1. C9H13Cl2N3O4PtS (P-1): r²SCAN+rVV10 ⟨V$_{Bader}$⟩(N) 10.5 Å^3, ⟨V$_{Bader}$⟩(H) 5.3 Å^3, ⟨V$_{Bader}$⟩(Pt) 21.7 Å^3, ⟨V$_{Bader}$⟩(C) 10.1 Å^3, ⟨V$_{Bader}$⟩(O) 16.3 Å^3, ⟨V$_{Bader}$⟩(S) 10.1 Å^3